Task: estimate the PBE+D3(BJ) result for VSe₂ (space group P3̄m1).
Answer: magnetic moment 0.47 μB per formula unit

Q: What does GGA-PBEsol give for Sb₂TiAlO₆ (space group Pmm2) (remark: another spin order may be lower)?
A: The magnetic moment is 0.70 μB per formula unit.

Q: What does r2SCAN+rVV10 give for Pa5AlSb3 (space group P63/mcm)?
A: The magnetic moment is 1.20 μB per formula unit.

Task: estimate the r²SCAN result for Ba₂YTaO₆ (space group Fm3̄m).
Answer: magnetic moment 0.00 μB per formula unit